crystal	space group	case	method	energy relative to the Cm order with 100% unlike pairs [meV/atom]
CsIBr	C2/m	C2/m ordering, 100% unlike pairs	r²SCAN	-21.02